Task: estimate the r2SCAN result for Hg2As3P in C2.
Answer: volumetric mass density 7.16 g/cm^3 and crystal binding energy relative to isolated atoms 2.14 eV per atom

Q: What does r2SCAN give for tetragonal U2Co2Au5Ge4 in #139?
A: The volumetric mass density is 12.93 g/cm^3, the E_hull (compound itself excluded from the hull) is 55 meV per atom, the crystal binding energy relative to isolated atoms is 4.32 eV per atom and the density of states at the Fermi level is 0.64 per eV per atom.

Task: estimate the r2SCAN+U result for CuFeNbO6 in Pmmm.
Answer: volumetric mass density 4.26 g/cm^3, E_hull (compound itself excluded from the hull) 214 meV per atom and density of states at the Fermi level 0.36 per eV per atom

Experiment gives OsSbTe (arsenopyrite type, P21/c) a density of 10.96 g/cm³ (298 K, X-ray density).
Task: estimate the r2SCAN+rVV10 result for OsSbTe in Pbca.
Answer: volumetric mass density 11.04 g/cm^3, E_hull (compound itself excluded from the hull) 41 meV per atom and crystal binding energy relative to isolated atoms 4.73 eV per atom

Q: What does r2SCAN give for orthorhombic Cs2NaBi in #63?
A: The volumetric mass density is 4.07 g/cm^3 and the crystal binding energy relative to isolated atoms is 1.69 eV per atom.

Task: estimate the r2SCAN result for cubic Ga2TcCl6 in #225.
Answer: volumetric mass density 3.30 g/cm^3, E_hull (compound itself excluded from the hull) 264 meV per atom and crystal binding energy relative to isolated atoms 3.10 eV per atom

Task: estimate the r2SCAN+rVV10 result for amorphous SiLaOx (Si:La = 81:19) (remark: a learned potential made the glass).
Answer: specific mass 3.14 g/cm^3

Task: estimate the r2SCAN result for triclinic Ba2V2O7 in #2.
Answer: volumetric mass density 4.50 g/cm^3, E_hull (compound itself excluded from the hull) -19 meV per atom and crystal binding energy relative to isolated atoms 6.08 eV per atom

Task: estimate the r2SCAN result for In5As4P in R3m.
Answer: volumetric mass density 5.38 g/cm^3, E_hull (compound itself excluded from the hull) 4 meV per atom and crystal binding energy relative to isolated atoms 3.06 eV per atom

Q: What does r2SCAN+rVV10 give for orthorhombic Ba9Cd4Sb8Te in #44?
A: The volumetric mass density is 5.46 g/cm^3, the E_hull (compound itself excluded from the hull) is 26 meV per atom and the crystal binding energy relative to isolated atoms is 3.43 eV per atom.

Q: What does r2SCAN+U give for Ba2BiCoO5 in Cmc21?
A: The volumetric mass density is 6.61 g/cm^3.

Task: estimate the r2SCAN+rVV10 result for amorphous Ge–Sb–Se (41 at.% Ge, 23 at.% Sb and 36 at.% Se) (remark: a learned potential made the glass).
Answer: gravimetric density 5.235 g/cm^3, Young's modulus 35.878 GPa, average coordination number Z 3.080, average bond distance 2.567 Å and ΔE_form -0.036 eV per atom

Q: What does r2SCAN+rVV10 give for amorphous Ge27As20Te53 (remark: a learned potential made the glass)?
A: The specific mass is 5.29 g/cm^3.

Q: What does r2SCAN+rVV10 give for monoclinic Ba2Zn2Sb3 in #12?
A: The volumetric mass density is 5.84 g/cm^3, the E_hull (compound itself excluded from the hull) is 20 meV per atom, the crystal binding energy relative to isolated atoms is 3.13 eV per atom and the density of states at the Fermi level is 0.02 per eV per atom.

Q: What does r2SCAN give for Sc2BeSi3 in P6/mmm?
A: The volumetric mass density is 3.23 g/cm^3, the E_hull (compound itself excluded from the hull) is 42 meV per atom, the crystal binding energy relative to isolated atoms is 4.89 eV per atom and the density of states at the Fermi level is 0.18 per eV per atom.

Q: What does r2SCAN+rVV10 give for amorphous Ge30Si29As10Te31 (remark: a learned potential made the glass)?
A: The gravimetric density is 4.676 g/cm^3, the Young's modulus is 45.575 GPa, the average coordination number Z is 3.280, the average bond distance is 2.517 Å and the ΔE_form is 0.099 eV per atom.